Calculated properties

Calculations on monoclinic Ba6Mg19In4 (C2/m, no. 12) with DFT-r2SCAN yield a cell volume V of 1698 Å³, a number of formula units Z of 2 and a volume per atom of 29.28 Å³. With PET-OMAD-S (machine-learned potential), we obtain for tetragonal ZrTe4 (P4/mcc, no. 124) a unit cell volume (10 atoms) of 307.1 Å³.